Calculated properties

PBEsol run on Sn2Hg2SeTe3 [R-3m] finished: cell volume (hexagonal axes) = 665.9 Å³, number of atoms in the cell = 24
PBE0 run on cobalt rhodite [No. 227] finished: cell volume = 613.2 Å³, number of formula units Z = 8
PET-OMAD-S (machine-learned potential) run on KInS2 [No. 122] finished: cell volume = 454.6 Å³, number of formula units Z = 4, volume per atom = 28.41 Å³
AM05 run on CaNi4AsP2 [No. 123] finished: cell volume = 108.2 Å³, number of formula units Z = 1
r²SCAN run on Zr12CuC8 [No. 166] finished: cell volume (hexagonal axes) = 989.1 Å³, number of formula units Z = 3, volume per atom = 15.70 Å³
r²SCAN run on TaV3C [No. 62] finished: cell volume (20 atoms) = 242.4 Å³
LDA run on Nb2CoSi2 [Immm] finished: cell volume (Z = 2) = 137.3 Å³, volume per atom = 13.73 Å³
r²SCAN run on CaLa3Mg2 [No. 123] finished: cell volume (6 atoms) = 207.0 Å³